Calculated properties

With r2SCAN, we obtain for tetragonal BaCo4Sn6 (I-42m) a volume of the conventional unit cell (22 atoms) of 438.5 Å³ and a volume per atom of 19.93 Å³.
Calculations on tetragonal CuMg2GaTe4 (I-42m) with HSE06+D3 yield a unit-cell volume (16 atoms) of 465.6 Å³.